First-principles data

- La₂Pt₄In₅ (Fmmm, No. 69): r2SCAN lightness (L*) 75, a* value 5, b* 4, chroma C* 6
- SrScAsH₂ (Cmcm, No. 63): r2SCAN lightness (L*) 64, a* value -1, b* -5, chroma C* 5